First-principles data

At the r2SCAN with HSE06 band edges level, Sr on Si's site in 3C-SiC [F-43m] (in the growth that favours it most) shows a formation energy in the +2 charge state with the Fermi level at the valence band maximum of 5.91 eV, a formation energy in the +1 charge state with the Fermi level at the valence band maximum of 6.56 eV, a formation energy in the 0 charge state with the Fermi level at the valence band maximum of 7.74 eV, a formation energy in the -1 charge state with the Fermi level at the valence band maximum of 9.42 eV and a formation energy in the -2 charge state with the Fermi level at the valence band maximum of 11.67 eV.
According to PBE0, D022 TiAl₃ [I4/mmm] has a formation energy from the elements of -0.45 eV atom⁻¹. Experimentally, it has a formation enthalpy of -34 kcal/mol.
At the rVV10 level, Al₂S₂IBr [Cm] shows a frequency of the lowest Γ-point optical mode (negative values denote imaginary frequencies) of 35.90 cm^-1.
At the DFT-r2SCAN level, SrSc₄Ni₅ [P4/mmm] shows an average Bader volume of Sr of 18.7 Å³, an average Bader volume of Sc of 10.9 Å³ and an average Bader volume of Ni of 21.3 Å³.
According to r2SCAN+rVV10 with HSE06 band edges, Li replacing Mg in MgIn₂SnAs₄ [I4̄2m] (optimal growth conditions for forming the defect) has a formation energy in the 0 charge state with the Fermi level at the valence band maximum of 1.04 eV and a formation energy in the -1 charge state with the Fermi level at the valence band maximum of 1.07 eV.
According to DFT-r2SCAN, Ta₂Ru₃Ga [P4/mmm] has a total magnetic moment per atom of 0.00 μ_B/atom.
According to DFT-HSE06, Co₃O₂F₄ [P1̄] has a calculated Eg^dir of 1.55 eV.
At the DFT-r2SCAN level, CrN [Immm] shows a C44 of 166 GPa, a C55 of 145 GPa and a C66 of 255 GPa.
According to DFT (LDA), YNi₂Ge₂ [Fmmm] has a DOS near EF (about ±0.4 eV) of 0.685 states/eV per atom.
According to DFT-r2SCAN, the 99Ru Mössbauer spectrum of DyRuB2 [Pnma] has an isomeric shift of ruthenium referred to Ru metal of -0.20 mm/s, a Ru quadrupole coupling constant of 0.50 mm/s, a principal component of the electric field gradient at the ruthenium site of 6.45 ×10²¹ V/m² and a (Vxx − Vyy)/Vzz at the Ru site of 0.78.
According to PBEsol+DMFT at 600 K with a fixed double counting, Mg4Fe4Co2AlGe6 [Cmm2] (double counting: fixed, bands: pbesol, kelvin: 600) has a relative DMFT spectral weight of the magnetic ions at the poorer gap edge (taken as 0 for no gap or a gap set by a wide band) of 0.00 %.
At the DFT-r2SCAN level, YFe₄B [P6/mmm] shows a C11 of 262 GPa, a C12 of 86.0 GPa, a C13 of 89.1 GPa, a C33 of 294 GPa and a C44 of 84.0 GPa.
According to r2SCAN+rVV10, BaCu2HfSe4 [I222] has a me* of 0.59 m₀.
According to DFT-r2SCAN, Ti₅Ru₆Al [Immm] has a (ρλ)_max (worst transport axis) of 25.7 ×10⁻¹⁶ Ω m².
According to r2SCAN + spin-orbit coupling, free carriers (electrons) in HfTi₂O₆ [C2/m] has a maximum power factor divided by relaxation time at 300 K of 11 ×10¹⁰ W/(m K² s), a maximum power factor divided by relaxation time at 600 K of 24 ×10¹⁰ W/(m K² s) and a maximum power factor divided by relaxation time at 900 K of 33 ×10¹⁰ W/(m K² s).
At the DFT-HSE06 level, Li₂AcInO₄ [I4̄2m] shows a calculated band gap of 4.24 eV.
At the DFT-r2SCAN level, the (113) surface of YAu₆Si₂ [P4/mmm] shows a work function φ of 4.73 eV.
According to r2SCAN+U, Ba2La2Co4O11 [P2/m] has an incompressibility K of 139 GPa.
At the PET-OMat-S (machine-learned potential) level, Eu₂CdBi₂ [Cmc2₁] shows a frequency of the lowest Γ-point optical mode (negative values denote imaginary frequencies) of 36.94 cm^-1.
At the PET-MAD-S 1.6 (machine-learned potential) level, V₅Mo [Cmmm] shows a formation energy from the elements of -0.07 eV atom⁻¹.
According to DFT-r2SCAN, Ti₄ReOs₃ [Im3̄m] has a volume of 14.7 A^3/atom.
At the DFT-r2SCAN level, MnPd₁₄Bi [P4/mmm] shows a manganese 3d density of states at the Fermi energy per eV per manganese atom of 0.11, a palladium 4d density of states at the Fermi energy per eV per palladium atom of 1.05, a bismuth 6s density of states at the Fermi energy per eV per bismuth atom of 0.11 and a bismuth 6p density of states at the Fermi energy per eV per bismuth atom of 0.33.
According to r2SCAN+rVV10, SrCaMgSbAs [Cmc2₁] has an electron effective mass for density of states calculations of 0.48 m₀, a conduction band effective density of states Nc at 300 K of 8.3e+18 per cm³, a spacing of the two lowest CBs of 0.84 eV, an effective hole mass of 0.97 m₀, an effective hole mass for density of states calculations of 1.5 m₀ and a 300 K effective density of valence-band states NV of 4.4e+19 per cm³.
At the DFT-r2SCAN level, TiRhAl [P6₃/mmc] shows a reflectance at a wavelength of 450 nm of 55 %, a reflectance at a wavelength of 550 nm of 61 %, a reflectance at a wavelength of 633 nm of 61 % and a reflectance at a wavelength of 650 nm of 61 %.